Computed values

crystal & symmetry & theory & result \\
\hline
Mg7Pt2Au2 & I4/mmm & r²SCAN & cell volume V (22 atoms) 386.8 Å³; volume per atom 17.58 Å³ \\
rhombohedral KTlO$_{2}$ & #166 & GGA-PBEsol & cell volume V (hexagonal axes) 187.5 Å³; number of atoms in the cell 12 \\
Ba2O & P4/nmm & PET-MAD-S 1.6 (machine-learned potential) & volume of the unit cell 249.3 Å³; number of atoms in the cell 6; volume per atom 41.55 Å³ \\
GaMoF6 & R-3 & r2SCAN+U & volume of the conventional unit cell (hexagonal axes, Z = 3) 305.5 Å³ \\
rhombohedral Sr$_{3}$GeN$_{3}$ & #148 & optB88-vdW & volume of the unit cell (hexagonal axes, Z = 6) 806.7 Å³ \\
orthorhombic W$_{2}$BC$_{2}$ & #44 & N12 & conventional cell volume 91.63 Å³; number of atoms in the cell 10; volume per atom 9.163 Å³ \\
cubic Hg$_{3}$Se$_{2}$Cl$_{2}$ & #199 & r²SCAN & unit cell volume 774.3 Å³; number of atoms in the cell 28 \\
tetragonal Ti$_{3}$Co$_{5}$Al$_{2}$ & #123 & PET-OMat-S (machine-learned potential) & cell volume (10 atoms) 126.4 Å³ \\
rhombohedral Ta$_{4}$Nb$_{3}$ & #166 & r²SCAN & unit cell volume (hexagonal axes, 21 atoms) 378.4 Å³; volume per atom 18.02 Å³ \\
rock-salt CsH & Fm-3m & MACE-MPA-0 (machine-learned potential) & cell volume (8 atoms) 255.6 Å³; volume per atom 31.96 Å³ \\
tetragonal CsAgHgTe$_{2}$ & #119 & r2SCAN+rVV10 & cell volume 330.7 Å³; number of formula units Z 2; volume per atom 33.07 Å³ \\
monoclinic ordered In$_{0.5}$GaAl$_{0.5}$S$_{3}$ & #8 & GGA-PBE & volume of the conventional unit cell 417.3 Å³; number of atoms in the cell 20 \\
TiTaC2 & P4/mmm & GGA-PBE & unit-cell volume 42.50 Å³; number of atoms in the cell 4 \\
monoclinic Ba$_{4}$B$_{2}$ON$_{4}$ & #12 & r²SCAN & unit cell volume 445.7 Å³; number of atoms in the cell 22 \\
rhombohedral ZrNbZn$_{17}$ & #160 & r²SCAN & conventional cell volume (hexagonal axes, Z = 3) 825.4 Å³ \\
trigonal Ga$_{2}$TeSe & #164 & PBE+D3(BJ) & unit cell volume 436.2 Å³; number of formula units Z 4 \\
orthorhombic Li$_{2}$NaTaSe$_{2}$S$_{2}$ & #42 & r²SCAN & unit cell volume 800.9 Å³; number of formula units Z 4 \\
orthorhombic Pr$_{7}$In$_{3}$O$_{2}$ & #65 & r²SCAN & unit cell volume (Z = 2) 628.6 Å³ \\
cubic Li$_{2}$AuGa & #216 & GGA-PBEsol & volume of the unit cell 231.2 Å³; number of atoms in the cell 16 \\
tetragonal LaAgIn$_{5}$ & #123 & vdW-DF3-opt1 & unit cell volume (Z = 1) 176.5 Å³ \\
orthorhombic CsRbAgIBr$_{2}$ & #62 & HSEsol & unit-cell volume (24 atoms) 919.0 Å³ \\
zinc-blende indium antimonide & - & r²SCAN & unit cell volume 281.7 Å³; number of formula units Z 4 \\
orthorhombic Ni$_{2}$GeSi & #26 & GGA-PBEsol & unit-cell volume 99.79 Å³; number of formula units Z 2; volume per atom 12.47 Å³ \\
Bi2O2Se & I4/mmm & GGA-PBEsol & volume of the unit cell 182.3 Å³; number of formula units Z 2 \\
monoclinic Nb$_{3}$Ag & #12 & r²SCAN & cell volume V (Z = 8) 570.2 Å³ \\
monoclinic MgSnP$_{2}$O$_{8}$ & #12 & r2SCAN+rVV10 & unit-cell volume 268.8 Å³; number of atoms in the cell 24; volume per atom 11.20 Å³ \\
tetragonal TaAu$_{4}$Zn$_{5}$ & #123 & r²SCAN & cell volume (Z = 1) 156.5 Å³ \\
hexagonal CaPdO$_{3}$ & #186 & AM05 & volume of the unit cell (10 atoms) 136.5 Å³ \\
Ba4Ir6O19 & I23 & r2SCAN+rVV10 & cell volume 828.8 Å³; number of formula units Z 2; volume per atom 14.29 Å³ \\
WB & P213 & GGA-PBE & unit cell volume (8 atoms) 91.36 Å³; volume per atom 11.42 Å³ \\
rhombohedral Zr$_{2}$V$_{3}$W & #166 & r2SCAN+rVV10 & volume of the conventional unit cell (hexagonal axes) 303.0 Å³; number of atoms in the cell 18 \\
trigonal Ba$_{6}$SbP$_{5}$ & #157 & GGA-PBEsol & conventional cell volume (Z = 1) 408.2 Å³ \\